When monoclinic Al2TeSeS3 (Cm) is calculated with HSE06+D3(BJ), the unit-cell volume is 315.4 Å³ and the number of formula units Z is 2.
We ran r2SCAN on cubic lithium nickel germanide (Li2NiGe) (F-43m) and found that its volume of the conventional unit cell is 193.0 Å³ and its number of atoms in the cell is 16.
When triclinic bismuth titanium oxide (BiTi2O6) (P-1) is calculated with r2SCAN+rVV10, the unit cell volume is 209.9 Å³ and the number of atoms in the cell is 18.
We ran PBEsol on cubic zirconium copper sulfide (ZrCu3S4) (P-43m) and found that its volume of the conventional unit cell is 163.7 Å³ and its number of formula units Z is 1.
When trigonal rubidium hexafluorohafnate (Rb2HfF6) (P-3m1) is calculated with r2SCAN, the unit cell volume is 152.4 Å³, the number of atoms in the cell is 9 and the volume per atom is 16.94 Å³.
We ran PBE on orthorhombic Th-Ir-Pd compound Th3Ir3Pd2 (Cmcm) and found that its unit cell volume is 680.6 Å³ and its number of formula units Z is 4.
When K2ZrF6 (C2/c) is calculated with r2SCAN, the cell volume (Z = 4) is 517.3 Å³.
When rhombohedral titanium niobium carbide (TiNbC2) (R-3m) is calculated with PET-OMAD-S (machine-learned potential), the volume of the conventional unit cell (hexagonal axes) is 125.4 Å³, the number of atoms in the cell is 12 and the volume per atom is 10.45 Å³.
When tetragonal ordered Mg0.5Hg0.25Zn0.25S (I-42m) is calculated with SCAN+rVV10, the unit-cell volume is 354.9 Å³, the number of atoms in the cell is 16 and the volume per atom is 22.18 Å³.
We ran r2SCAN on monoclinic Sc6P2N (P2_1/c) and found that its cell volume V (18 atoms) is 326.7 Å³.
We ran r2SCAN on Kurrol's salt (NaPO3) (P21/c) and found that its cell volume V (40 atoms) is 516.8 Å³ and its volume per atom is 12.92 Å³.
When HfZrMo3Cr (R3m) is calculated with MACE-MPA-0 (machine-learned potential), the unit cell volume (hexagonal axes, Z = 3) is 312.5 Å³.